Simulation summary

r2SCAN+rVV10 predicts that AuTlSe3 (C2/c, no. 15) has a conventional cell volume (Z = 4) of 543.6 Å³.

PBEsol gives AlNiRuTa (P4mm, no. 99) a conventional cell volume (Z = 1) of 55.03 Å³ and a volume per atom of 13.76 Å³.

LDA predicts that MoCrNb4B4 (P4/m, no. 83) has a conventional cell volume (Z = 1) of 113.9 Å³.

LDA predicts that K2Li2SeTe (P4mm) has a conventional cell volume of 149.6 Å³ and a number of formula units Z of 1.